Formula & Space group & Method & Remark & Result \\
\hline
ordered LiVSe$_{1.5}$S$_{0.5}$ & P3m1 & DFT (r2SCAN) & - & energy above hull (E$_{hull}$) 59 meV per atom; cohesion energy 4.04 eV/atom; mass density 4.67 g/cm^3 \\
Cu$_{3}$(PO$_{4}$)$_{2}$ & P2$_{1}$/c & DFT (r2SCAN) & - & energy above hull (E$_{hull}$) 7 meV per atom; cohesion energy 4.83 eV/atom; mass density 4.63 g/cm^3 \\
AlHS & Pnnm & r²SCAN+rVV10 & - & energy above hull (E$_{hull}$) 41 meV per atom; cohesion energy 3.75 eV/atom; mass density 1.95 g/cm^3 \\
Cs6ZnFeO5 & Cm & r²SCAN+U+rVV10 & - & energy above hull (E$_{hull}$) 8 meV per atom; mass density 5.09 g/cm^3 \\
CsCaTmCl$_{6}$ & P312 & r²SCAN+rVV10 & 4f levels left out & energy above hull (E$_{hull}$) 30 meV per atom; mass density 2.94 g/cm^3 \\
Na$_{2}$U$_{2}$S$_{5}$ & Cmce & DFT (r2SCAN) & - & energy above hull (E$_{hull}$) 52 meV per atom; cohesion energy 4.79 eV/atom; mass density 5.60 g/cm^3; formation energy E$_{f}$ calculated with spin–orbit coupling (SOC) -1.701 eV/atom \\
C$_{6}$H$_{6}$ClNO$_{2}$ & P2$_{1}$/c & r²SCAN+rVV10 & - & energy above hull (E$_{hull}$) 350 meV per atom; cohesion energy 4.75 eV/atom; mass density 1.62 g/cm^3 \\
Zr3IBr7 & P3m1 & r²SCAN+rVV10 & - & energy above hull (E$_{hull}$) 0.0 meV per atom; cohesion energy 4.23 eV/atom; mass density 4.81 g/cm^3; formation energy E$_{f}$ calculated with spin–orbit coupling (SOC) -1.516 eV/atom \\
Ca$_{7}$Cu$_{17}$O$_{24}$ & Pmm2 & r²SCAN+U & - & energy above hull (E$_{hull}$) 39 meV per atom; mass density 5.13 g/cm^3 \\
Ba$_{3}$MnGe$_{2}$O$_{8}$ & P$\bar{3}$m1 & r²SCAN+U & - & energy above hull (E$_{hull}$) 4 meV per atom; mass density 5.71 g/cm^3 \\
C$_{14}$H$_{12}$Ag$_{2}$N$_{8}$S$_{2}$ & Aea2 & r²SCAN+rVV10 & - & energy above hull (E$_{hull}$) 279 meV per atom; cohesion energy 4.82 eV/atom; mass density 2.22 g/cm^3 \\
RbSeF$_{6}$ & R$\bar{3}$m & DFT (r2SCAN) & - & energy above hull (E$_{hull}$) 37 meV per atom; cohesion energy 3.15 eV/atom; mass density 3.59 g/cm^3 \\